{"compound": "antimony selenide bromide", "space_group": "Pnma, orthorhombic", "method": "r2SCAN+rVV10", "CBM effective mass [m0]": 0.37}
{"compound": "HfCo3", "space_group": "Pm-3m, cubic", "method": "r²SCAN", "formation energy from the elements [eV per atom]": -0.11}
{"compound": "MgSiO3", "space_group": "Pbca", "method": "r²SCAN", "shear modulus μ [GPa]": 79, "Young's modulus (Y) [GPa]": 191, "lab value": "shear modulus 75.7 GPa (enstatite, 298 K, Voigt-Reuss-Hill average); MgSiO3 (phase not stated): Young's modulus 90 GPa (ceramic)"}
{"compound": "Cs2KAsBr6", "space_group": "Fm-3m, cubic", "method": "HSE", "calculated band gap E_g [eV]": 3.68}